Calculated properties

r²SCAN+rVV10 run on Y3MnTe [No. 11] finished: electrons per atom (filled shells, Te 5p) = 4.4, band centre from the Fermi level (filled shells, Te 5p) = -4.35 eV
r²SCAN + spin-orbit coupling run on Sr4SbAsO [No. 107], electron carriers finished: Seebeck coefficient at 300 K (doping 1e+18 per cm³) = -352 μV/K, Seebeck coefficient at 300 K (doping 1e+19 per cm³) = -168 μV/K, Seebeck coefficient at 300 K (doping 1e+20 per cm³) = -51 μV/K
r²SCAN run on CuPd2Se2 [No. 72] finished: formation energy = -0.20 eV per atom
r²SCAN run on LiBiZnO4 [No. 74] finished: electron mass (along b) = 0.40 m_e, electron mass (along c) = 0.42 m_e, electron mass (along a) = 0.47 m_e
GGA-PBEsol run on Li2NbVSe4 [No. 187] finished: calculated band gap = 0.33 eV
HSE run on Ti3Nb3Ge4 [Amm2], neutral Ge vacancy (site 2 of 3), 40-atom cell, from the pure elements (remark: doubtful: it includes the strain energy of another functional's geometry) finished: formation energy = 3.29 eV
r²SCAN run on Mn5RuN2 [Cmmm] finished: volume = 11.9 Å³ per atom
DD-r²SCANH run on CSe2 [P42/mnm] finished: calculated band gap = 4.61 eV
r²SCAN run on Cr5B3 [I4/mcm], (001) surface, no spin finished: surface energy = 3.61 J/m²
PBE+D3 run on cubic barium titanate [No. 221] finished: elastic constant C33 = 302 GPa, elastic constant C44 = 124 GPa, elastic constant C66 = 124 GPa [experiment: C44 = 119 GPa (cubic)]
LDA run on Sr3ScTa2O9 [P-3m1] finished: density of states within about 0.4 eV of the Fermi level = 0.181 states/eV per atom
r²SCAN run on CuAg2Au6 [No. 12] finished: resistivity times mean free path along worst axis = 12.4 ×10⁻¹⁶ Ω m²
r²SCAN run on Th2CoC2 [No. 139] finished: volume = 17.6 Å³ per atom
r²SCAN+U+rVV10 run on C2H12Fe2N2O10P2 [P21/c] finished: nearest neighbours (H–O) = 0.97 Å, nearest neighbours (N–H) = 1.03 Å, nearest neighbours (H–C) = 1.09 Å, nearest neighbours (P–O) = 1.51 Å, nearest neighbours (Fe–O) = 1.99 Å
r²SCAN run on Cu5AuAl2 [Pbam] finished: mean Bader charge (Cu) = -0.36 e, mean Bader charge (Au) = -1.48 e, mean Bader charge (Al) = 1.64 e
r²SCAN run on Mg2Pt3Sn2 [No. 160] finished: states at the Fermi level per eV per atom of its element (Pt 5d) = 0.32, states at the Fermi level per eV per atom of its element (Sn 5s) = 0.11, states at the Fermi level per eV per atom of its element (Sn 5p) = 0.46
r²SCAN+rVV10 run on Sr5Sb3 [P63/mcm] finished: mean phonon frequency (Sr) = 98 cm-1, mean phonon frequency (Sb) = 94 cm-1
r²SCAN+rVV10 run on Cs2SeI2Br4 [No. 139] finished: energy above hull = 15 meV/atom, cohesive energy = 2.47 eV/atom, density = 4.63 g/cm³, formation energy with spin-orbit coupling = -1.009 eV/atom
r²SCAN+rVV10 shifted to the HSE06 gap run on RbZnRuCl6 [No. 149] finished: refractive index at 589 nm (across c) = 2.26, refractive index at 589 nm (along c) = 1.85
r²SCAN+U run on Bi2ZnFeO6 [No. 146] finished: rms displacement along one axis at 0 K (Bi) = 0.031 Å, rms displacement along one axis at 0 K (Zn) = 0.043 Å, rms displacement along one axis at 0 K (Fe) = 0.040 Å, rms displacement along one axis at 0 K (O) = 0.060 Å
r²SCAN with HSE06 band edges run on AGGS [No. 82], germanium-on-gallium antisite, in the growth limit that most favours this defect finished: formation energy with Fermi level in mid gap = 0.34 eV
r²SCAN run on Pb2YSbO6 [No. 12] finished: elastic constant (C11) = 247 GPa, elastic constant (C12) = 91.8 GPa, elastic constant (C13) = 115 GPa, elastic constant (C22) = 226 GPa, elastic constant (C23) = 97.7 GPa, elastic constant (C33) = 189 GPa
r²SCAN run on MgPd14Zn [No. 123] finished: field gradient Vzz (Mg) = -0.11 ×10²¹ V/m², field gradient's asymmetry (Mg) = 0.00, quadrupole coupling size (Mg) = 0.553 MHz, highest NQR line (Mg) = 0.166 MHz, field gradient Vzz (Zn) = -0.19 ×10²¹ V/m², field gradient's asymmetry (Zn) = 0.00
r²SCAN+rVV10 run on Fe(110) on MgWO4(010) (wolframite structure) (remark: this method failed a lab check: a work of adhesion's change between two substrates) finished: work of separation = 1.11 J/m², work of adhesion (at most twice the metal's surface energy) = 1.11 J/m², contact angle = 127 degrees
GGA-PBEsol run on RhPt [P4/mmm] finished: lowest optical phonon at the zone centre (negative if imaginary) = 165.2 cm⁻¹
r²SCAN run on Ir2PdZn8 [No. 65] finished: unscreened plasma energy of free electrons = 4.92 eV, least unscreened plasma energy over polarisations = 4.24 eV, lowest plasmon = 14.36 eV, plasmonic quality −ε1/ε2 at 633 nm = 0.49, sunlight absorbed by an opaque piece = 35 %, daylight through a 10 nm film = 29 %
r²SCAN run on ScCo3C(100) surface [No. 221], outermost layer ScCo, subsurface Co2C and, on the other side, outermost layer Co2C, subsurface ScCo finished: mean surface energy = 2.23 J/m², mean tensile surface stress averaged over directions = 3.4 N/m
r²SCAN+rVV10 shifted to the HSE06 gap run on K2TbErTe4 [No. 10] finished: refractive index at long wavelengths = 2.50, electronic permittivity = 6.25, refractive index at 589 nm = 2.80, birefringence at long wavelengths = 0.174, birefringence at 589 nm = 0.315, onset of direct absorption at 1 per μm = 2.88 eV
r²SCAN run on CaFe2O4-type calcium gallate(101) surface, outermost layer O (out of GaO), subsurface O, Ga (out of GaO) and Ca finished: filled surface states above valence top = 1.13 eV, empty surface states below conduction bottom = 0.49 eV, tensile surface stress averaged over directions = 1.3 N/m
HSE run on diamond cubic Si [Fd-3m], B on Si's site finished: transition level above valence band (0/-1) = 0.05 eV, transition level below conduction band (0/-1) = 1.09 eV [experiment: Si (Fd-3m): defect level above the valence band = 0.045 eV (for B, acceptor, -/0), defect level above the valence band = 0.045 eV (for B, shallow acceptor)]
r²SCAN+rVV10 run on C17H12FNO [No. 2] finished: electron density of states mass = 7.9 m_e, effective density of conduction states at 300 K = 5.6e+20 per cm³, distance to the next conduction band = 0.00 eV, hole mass = 3.6 m_e, hole density of states mass = 4.8 m_e, effective density of valence states at 300 K = 2.6e+20 per cm³
r²SCAN + spin-orbit coupling run on Sr2AlSiP [No. 11] (remark: The undoped crystal's own electrons and holes change the coefficient by 10 μV/K or more up to 10¹⁸ per cm³ at 600 K and up to 10¹⁹ at 900 K, and the second set's often at heavier doping and lower temperature too. Those values hang on the gap, and on giving electrons and holes the same relaxation time. r2SCAN usually makes a gap too narrow. HSE06 gives these bands a gap of 0.73 eV) finished: undoped Seebeck coefficient (third, 600 K) = -45 μV/K, undoped Seebeck coefficient (third, 900 K) = -53 μV/K